First-principles data

Formula  Symmetry  Functional  Result
La4IrSn2  C2/m  r2SCAN meta-GGA  ε_2 at 0.5 eV excluding the intraband (Drude) term 33; ε_2 at 0.75 eV excluding the intraband (Drude) term 24; ε_2 at 1 eV excluding the intraband (Drude) term 24; ε_2 at 1.25 eV excluding the intraband (Drude) term 21; ε_2 at 1.5 eV excluding the intraband (Drude) term 23; ε_2 at 2 eV excluding the intraband (Drude) term 18
CoHf2  Pnma  r2SCAN meta-GGA  ε_2 at 3 eV excluding the intraband (Drude) term 20; ε_2 at 5 eV excluding the intraband (Drude) term 10